compound  space group  functional  ⟨ε<sub>2</sub>^inter⟩ (800–2500 nm)
AlMg<sub>2</sub>Ge  P2<sub>1</sub>/m, #11  r2SCAN meta-GGA  33
Au<sub>8</sub>Pt<sub>4</sub>Ca  I4/mmm, #139  r2SCAN meta-GGA  39
La2Pd3InSn4  P-4m2  r2SCAN meta-GGA  23
PtPdCaSr  Amm2, #38  r2SCAN meta-GGA  27